Computed values

Q: What does AM05 give for 2H-GaSb?
A: The unit-cell volume (4 atoms) is 117.0 Å³.

Q: What does PBE+U give for orthorhombic CdEu<sub>2</sub>Se<sub>3</sub> (Pnma)?
A: The unit-cell volume is 691.7 Å³ and the number of formula units Z is 4.

Q: What does PBEsol give for tetragonal Fe<sub>2</sub>CaSi<sub>2</sub> (I4/mmm)?
A: The unit-cell volume (10 atoms) is 148.4 Å³.

Task: estimate the r2SCAN0 result for B2 LuIr (Pm-3m).
Answer: unit-cell volume 37.02 Å³, number of atoms in the cell 2 and volume per atom 18.51 Å³

Task: estimate the PBEsol result for hexagonal ordered Zr<sub>1.5</sub>Ti<sub>1.5</sub>Sn (P-6m2).
Answer: unit-cell volume (8 atoms) 156.0 Å³ and volume per atom 19.50 Å³

Q: What does r2SCAN give for monoclinic AgCa<sub>2</sub>O<sub>3</sub> (C2/m)?
A: The unit-cell volume (12 atoms) is 161.6 Å³.

Q: What does r2SCAN+D4 give for monoclinic H<sub>2</sub>O<sub>4</sub>Cl<sub>2</sub>S (Cm)?
A: The unit-cell volume is 260.6 Å³, the number of atoms in the cell is 18 and the volume per atom is 14.48 Å³.

Q: What does r2SCAN give for tetragonal CoPtSi (P4/nmm)?
A: The unit-cell volume is 75.39 Å³ and the number of formula units Z is 2.

Task: estimate the r2SCAN+D3(BJ) result for monoclinic Hf<sub>2</sub>W<sub>2</sub>S<sub>7</sub>Se (Pm).
Answer: unit-cell volume 240.9 Å³ and number of formula units Z 1

Q: What does HSE06 give for monoclinic BeSr<sub>2</sub>N<sub>2</sub> (C2/m)?
A: The unit-cell volume is 352.2 Å³, the number of atoms in the cell is 20 and the volume per atom is 17.61 Å³.

Q: What does PBE give for Fe (Fm-3m) (remark: doubtful)?
A: The unit-cell volume is 41.47 Å³ and the number of atoms in the cell is 4.

Task: estimate the r2SCAN+D3(BJ) result for rhombohedral Zn<sub>3</sub>CdMgO<sub>5</sub> (R3m).
Answer: unit-cell volume (hexagonal axes) 374.1 Å³, number of formula units Z 3 and volume per atom 12.47 Å³

Task: estimate the MACE-MPA-0 (machine-learned potential) result for hexagonal Zn<sub>4</sub>KSbO<sub>3</sub> (P-6m2).
Answer: unit-cell volume (Z = 1) 166.8 Å³ and volume per atom 18.54 Å³

Task: estimate the r2SCAN result for triclinic Ta<sub>6</sub>NbZr<sub>3</sub>Si<sub>8</sub> (P1).
Answer: unit-cell volume (18 atoms) 293.3 Å³

Task: estimate the r2SCAN result for Ta4BeB7 (P-6m2).
Answer: unit-cell volume (12 atoms) 111.2 Å³ and volume per atom 9.270 Å³

Task: estimate the HSE06 result for cubic Ta<sub>3</sub>Sr<sub>4</sub>NaO<sub>12</sub> (Im-3m).
Answer: unit-cell volume (40 atoms) 536.2 Å³

Task: estimate the r2SCAN result for Ge3Sn2SeTe4 (Cm).
Answer: unit-cell volume (20 atoms) 583.7 Å³

Q: What does PET-MAD-S 1.6 (machine-learned potential) give for orthorhombic MgBaF<sub>4</sub> (Cmcm)?
A: The unit-cell volume is 339.7 Å³ and the number of formula units Z is 4.

Q: What does HSE06 give for monoclinic SnNaPO<sub>5</sub> (C2/c)?
A: The unit-cell volume (32 atoms) is 386.5 Å³ and the volume per atom is 12.08 Å³.

Q: What does PET-OMat-S (machine-learned potential) give for trigonal W<sub>5</sub>Te<sub>8</sub> (P-3m1)?
A: The unit-cell volume is 316.6 Å³ and the number of atoms in the cell is 13.

Task: estimate the r2SCAN result for trigonal Nb<sub>2</sub>SrO<sub>6</sub> (P-31m).
Answer: unit-cell volume (9 atoms) 129.6 Å³

Q: What does r2SCAN give for orthorhombic CsBS<sub>2</sub> (Immm)?
A: The unit-cell volume (Z = 4) is 501.6 Å³.

Task: estimate the PET-MAD-S 1.6 (machine-learned potential) result for Sr4Au4BiSb (P4/m).
Answer: unit-cell volume (Z = 1) 282.4 Å³ and volume per atom 28.24 Å³

Q: What does RPBE give for YAuGe (P63mc)?
A: The unit-cell volume (6 atoms) is 130.9 Å³.